r2SCAN meta-GGA predicts that Zr2W3Re [R-3m] has a conventional cell volume (hexagonal axes, Z = 3) of 327.8 Å³.
MACE-MPA-0 (machine-learned potential) predicts that scandium orthoaluminate (ScAlO3) [C2/m, #12] has a cell volume V of 231.2 Å³ and a number of atoms in the cell of 20.
r2SCAN+rVV10 predicts that CuNb2Ti [P4mm, #99] has a unit cell volume (Z = 1) of 64.06 Å³.
r2SCAN meta-GGA predicts that FeMn2As [Pmmm, #47] has a conventional cell volume (Z = 1) of 54.52 Å³.
PET-OMAD-S (machine-learned potential) predicts that Al2YSc4N7 [R3m, #160] has a volume of the unit cell (hexagonal axes, Z = 3) of 452.0 Å³ and a volume per atom of 10.76 Å³.
HSE06 hybrid DFT predicts that natrite (soda ash) has a unit cell volume of 277.2 Å³ and a number of formula units Z of 4.
r2SCAN meta-GGA gives BiK2IO6 [Fm-3m, #225] a cell volume V of 587.6 Å³, a number of atoms in the cell of 40 and a volume per atom of 14.69 Å³.
r2SCAN+rVV10 gives RbCsAu4AsP [F222] a unit cell volume of 1044 Å³ and a number of formula units Z of 4.
GGA-PBE predicts that Ga3Th2 [Cmcm, #63] has a cell volume (20 atoms) of 477.2 Å³.
r2SCAN meta-GGA gives FrPbCO3F [P-6m2, #187] a unit cell volume (7 atoms) of 129.8 Å³ and a volume per atom of 18.55 Å³.
r2SCAN meta-GGA predicts that Ni4PtCo4 [I4/mmm, #139] has a unit cell volume of 201.7 Å³, a number of formula units Z of 2 and a volume per atom of 11.21 Å³.
GGA-PBEsol predicts that Rb4CsCl5 [Immm, #71] has a cell volume of 725.1 Å³ and a number of formula units Z of 2.
GGA-PBEsol predicts that RhMo3 [Pm-3n, #223] has a volume of the conventional unit cell (8 atoms) of 119.8 Å³.
AM05 predicts that cubic nickel(II) chromite has a conventional cell volume (Z = 8) of 549.4 Å³.
vdW-DF3-opt1 predicts that SnS [Cmc21] has a volume of the unit cell of 191.4 Å³ and a number of atoms in the cell of 8.
HSE06 hybrid DFT predicts that GaAu2BaGe [I-4m2, #119] has a unit cell volume of 233.1 Å³, a number of formula units Z of 2 and a volume per atom of 23.31 Å³.
GGA-PBEsol predicts that BaPd2Pb2 [P4/nmm] has a unit cell volume of 254.0 Å³ and a number of atoms in the cell of 10.
r2SCAN meta-GGA gives CuBTeSe [Cc, #9] a unit cell volume of 307.4 Å³, a number of formula units Z of 4 and a volume per atom of 19.21 Å³.
GGA-PBE predicts that Co3Ni2Cu [P-3m1] has a unit cell volume (6 atoms) of 66.16 Å³.
r2SCAN+U predicts that MnFeF5·2H2O [Imma, #74] has a unit cell volume (52 atoms) of 549.1 Å³ and a volume per atom of 10.56 Å³.
r2SCAN+D3(BJ) gives C2H8ClN [C2/m, #12] a volume of the conventional unit cell of 442.1 Å³ and a number of atoms in the cell of 48.
GGA-PBE gives palladium (Pd) a unit cell volume of 61.38 Å³ and a number of atoms in the cell of 4.
r2SCAN meta-GGA predicts that O3-VNaO2 has a cell volume (hexagonal axes, Z = 3) of 123.7 Å³ and a volume per atom of 10.31 Å³.
SevenNet-0 (machine-learned potential) gives Al4Co5Si [P4/mmm, #123] a unit cell volume (10 atoms) of 114.1 Å³ and a volume per atom of 11.41 Å³.
r2SCAN+rVV10 gives K2BaSrAs2 [P21/m] a unit-cell volume of 417.4 Å³ and a number of atoms in the cell of 12.
HSE06 hybrid DFT gives SnBa2Te3 [P-3m1, #164] a volume of the unit cell of 238.7 Å³ and a number of formula units Z of 1.
r2SCAN meta-GGA gives Co6AlGe [P4/mmm] a unit cell volume (8 atoms) of 90.40 Å³.
vdW-DF3-opt1 gives T′-phase lanthanum copper oxide a cell volume of 198.3 Å³, a number of formula units Z of 2 and a volume per atom of 14.16 Å³.
CHGNet 0.3.0 (machine-learned potential) predicts that CuPt-ordered GaInP2 [R3m, #160] has a volume of the unit cell (hexagonal axes) of 277.3 Å³, a number of formula units Z of 3 and a volume per atom of 23.11 Å³.
r2SCAN meta-GGA gives ScY2ZnN [P4/mmm, #123] a cell volume V (Z = 1) of 100.3 Å³.
GGA-PBEsol gives V3TiS8 [Immm, #71] a unit cell volume (24 atoms) of 414.1 Å³.
r2SCAN meta-GGA predicts that Zn4Ni3 [P63/m, #176] has a cell volume V (14 atoms) of 167.2 Å³.